formula	space group	case	theory	result
cubic ordered CdTe0.875Se0.125	F-43m	selenium-on-tellurium antisite (Se_Te), Wyckoff position 4a at (0, 0, 0), chemical potentials most favourable to the defect	r2SCAN+rVV10 with HSE06 band edges	formation energy with the Fermi level at midgap 0.01 eV
monoclinic BaPt2S4	P21/m	-	r2SCAN	first-neighbor distance r(S–S) 2.09 Å; d_NN(Pt–S) 2.33 Å; d_NN(Ba–S) 3.18 Å
orthorhombic Na2TlSn2Cl7	Imm2	-	r2SCAN+rVV10	effective electron mass in the a direction 0.18 m_0; electron effective mass along the c axis 1.2 m_0; effective mass of electrons along the crystallographic b axis 13 m_0
orthorhombic MgPd2Au8	Immm	-	r2SCAN	imaginary part of the dielectric constant due to interband transitions at 3 eV 10; imaginary part of the dielectric constant due to interband transitions at 5 eV 5.0
rhombohedral Sc4Ni2CuGa	R-3m	-	r2SCAN	partial DOS of Sc 3d states at E_F per eV and Sc atom 0.61; partial DOS of Ni 3d states at E_F per eV and Ni atom 0.43; partial DOS of Cu 3d states at E_F per eV and Cu atom 0.080; partial DOS of Ga 4s states at E_F per eV and Ga atom 0.032; partial DOS of Ga 4p states at E_F per eV and Ga atom 0.27
tetragonal SrMg2PtZn	I4mm	-	PET-OMat-S (machine-learned potential)	frequency of the lowest Γ-point optical mode (negative values denote imaginary frequencies) 77.68 cm-1
LuNiO3	Imma	-	r2SCAN+U	partial DOS of Lu 5d states at E_F per eV and Lu atom 0.010; partial DOS of Lu 4f states at E_F per eV and Lu atom 0.003; partial DOS of Ni 3d states at E_F per eV and Ni atom 0.16; partial DOS of O 2p states at E_F per eV and O atom 0.11
tetragonal ZrNi4Al8	I4/mmm	-	r2SCAN	imaginary part of the dielectric constant due to interband transitions at 0.5 eV 77; imaginary part of the dielectric constant due to interband transitions at 0.75 eV 48; imaginary part of the dielectric constant due to interband transitions at 1 eV 36; imaginary part of the dielectric constant due to interband transitions at 1.25 eV 27; imaginary part of the dielectric constant due to interband transitions at 1.5 eV 23; imaginary part of the dielectric constant due to interband transitions at 2 eV 17